Simulation summary

r2SCAN+rVV10 predicts that hexagonal Te1 Zn1 [P6₄22] has a heat capacity at 50 K and constant volume of 22.6 J/(mol K), a heat capacity at 100 K and constant volume of 38.4 J/(mol K), a heat capacity at 200 K and constant volume of 46.4 J/(mol K), a heat capacity at 298 K and constant volume of 48.2 J/(mol K), a heat capacity at 600 K and constant volume of 49.4 J/(mol K) and a heat capacity at 1000 K and constant volume of 49.8 J/(mol K). Experimentally, Te1 Zn1 (sphalerite, F-43m) has a heat capacity of 51 J/(mol K) (298 K).

DFT (r2SCAN) predicts that KSbO3-type La₃Ir₃O₁₁ has a heat capacity at 50 K and constant volume of 61 J/(mol K), a heat capacity at 100 K and constant volume of 143 J/(mol K), a heat capacity at 200 K and constant volume of 267 J/(mol K), a heat capacity at 298 K and constant volume of 333 J/(mol K), a heat capacity at 600 K and constant volume of 396 J/(mol K) and a heat capacity at 1000 K and constant volume of 413 J/(mol K).

r2SCAN+rVV10 gives monoclinic F8 Mg1 O2 V2 [C2/m] a heat capacity at 50 K and constant volume of 47 J/(mol K), a heat capacity at 100 K and constant volume of 116 J/(mol K), a heat capacity at 200 K and constant volume of 205 J/(mol K), a heat capacity at 298 K and constant volume of 250 J/(mol K), a heat capacity at 600 K and constant volume of 299 J/(mol K) and a heat capacity at 1000 K and constant volume of 315 J/(mol K).

r2SCAN+U predicts that monoclinic Ca1 Cl1 Fe1 O2 [C2/m] has a heat capacity at 50 K and constant volume of 18.0 J/(mol K), a heat capacity at 100 K and constant volume of 49.5 J/(mol K), a heat capacity at 200 K and constant volume of 86.5 J/(mol K), a heat capacity at 298 K and constant volume of 103.0 J/(mol K), a heat capacity at 600 K and constant volume of 118.5 J/(mol K) and a heat capacity at 1000 K and constant volume of 122.5 J/(mol K).

DFT (r2SCAN) gives monoclinic B3 Ca4 O10 Y1 [Cm] a heat capacity at 50 K and constant volume of 41 J/(mol K), a heat capacity at 100 K and constant volume of 130 J/(mol K), a heat capacity at 200 K and constant volume of 247 J/(mol K), a heat capacity at 298 K and constant volume of 308 J/(mol K), a heat capacity at 600 K and constant volume of 391 J/(mol K) and a heat capacity at 1000 K and constant volume of 425 J/(mol K).

r2SCAN+rVV10 gives Cr3Te4 [C2/m] a heat capacity at 50 K and constant volume of 65.8 J/(mol K), a heat capacity at 100 K and constant volume of 125.3 J/(mol K), a heat capacity at 200 K and constant volume of 159.6 J/(mol K), a heat capacity at 298 K and constant volume of 167.3 J/(mol K), a heat capacity at 600 K and constant volume of 172.9 J/(mol K) and a heat capacity at 1000 K and constant volume of 173.6 J/(mol K).

r2SCAN+U gives orthorhombic Co1 La3 O6 [Cmc2₁] a heat capacity at 50 K and constant volume of 41 J/(mol K), a heat capacity at 100 K and constant volume of 103 J/(mol K), a heat capacity at 200 K and constant volume of 177 J/(mol K), a heat capacity at 298 K and constant volume of 209 J/(mol K), a heat capacity at 600 K and constant volume of 238 J/(mol K) and a heat capacity at 1000 K and constant volume of 245 J/(mol K).

r2SCAN+rVV10 predicts that monoclinic Cu1 O7 Se2 V1 [P2₁/c] has a heat capacity at 50 K and constant volume of 34 J/(mol K), a heat capacity at 100 K and constant volume of 90 J/(mol K), a heat capacity at 200 K and constant volume of 164 J/(mol K), a heat capacity at 298 K and constant volume of 205 J/(mol K), a heat capacity at 600 K and constant volume of 251 J/(mol K) and a heat capacity at 1000 K and constant volume of 265 J/(mol K).